DFT results

| Compound | Space group | Theory | Plasma energy [eV] | √⟨v_F²⟩ [×10⁵ m/s] | ρ·λ [×10⁻¹⁶ Ω m²] | Lowest plasma frequency ω_p [eV] | Plasma frequency along the direction where it is highest [eV] | Resistivity scaling figure of merit ρλ for the best axis [×10⁻¹⁶ Ω m²] |
|---|---|---|---|---|---|---|---|---|
| tetragonal PdPt7Bi2P2 | I4/mmm | r2SCAN meta-GGA | 4.17 | 4.74 | 15.4 | 2.87 | 4.68 | 12.8 |